DFT results

B3N2P [Imm2], +1.2% biaxial strain in the (100) plane
functional: PBEsol
longest P bond length in the first coordination shell: 1.936 Å
ε⊥ (normal to the (100) plane): -0.320 %

CaTiP2O8 [C2/m], +1.2% biaxial strain in the (100) plane
functional: r2SCAN
longest P bond length in the first coordination shell: 1.557 Å
ε⊥ (normal to the (100) plane): -0.757 %